Calculations on FeRhPt14 (space group Amm2) with r2SCAN yield a minimum Fe–Pt interatomic distance of 2.72 Å, a minimum Rh–Pt interatomic distance of 2.73 Å and a dNN(Pt–Pt) of 2.74 Å.
Calculations on Ba2CrTaO6 (space group Fm-3m) with r2SCAN+U yield a magnitude of ms(Cr) with SOC of 2.44 Bohr magnetons.
Calculations on ordered Cs0.5Na0.5Ge (space group P21/c) with r2SCAN shifted to the HSE06 gap yield a refractive index (589 nm, nearly ⊥ bc plane) of 3.95, a refractive index along the b axis at 589 nm of 4.11 and a refractive index (589 nm, 6° from c) of 4.39.
Calculations on a neutral Ag vacancy in LaAgTiO4 (space group P4/nmm) (Ag-rich) with r2SCAN yield an energy of formation of 0.6 eV.
Calculations on Nb migration by the vacancy mechanism in Ru (space group P63/mmc) (hcp, on Ru's site, paired with a vacancy of Ru) with r2SCAN yield a 3D migration barrier of 2.42 eV, an energy of the highest saddle point for an impurity jump of 0.96 eV, a Q (diffusion) of 5.11 eV, a formation energy of a vacancy of 2.89 eV and a solute–vacancy binding energy Eb (Eb > 0 for attraction) of 0.20 eV.
With r2SCAN, we obtain for RhTeS2 (space group R-3m) a DOS at the Fermi level (SOC included) of 0.29 per eV per atom.
Calculations on Ag3AuSe2 (space group R32) with PET-MAD-S 1.6 (machine-learned potential) yield an elastic modulus C44 of 3.23 GPa, a ν (Hill average) of 0.429, a polycrystalline longitudinal elastic wave velocity vl of 2.673 km/s, a vt (polycrystal) of 0.940 km/s and a ΘD (elastic) of 112.8 K.
Calculations on Sc4N2S3 (space group C2/m) with r2SCAN yield a high-frequency dielectric constant of 6.93, a lattice contribution to the static dielectric constant of 10.6, an index of refraction (n) of 2.63, a refractive index anisotropy (Δn) of 0.105, a normal-incidence reflectivity from ε∞ of 0.202 and a high-frequency polarizability α∞ of 24.9 Å³ per formula unit.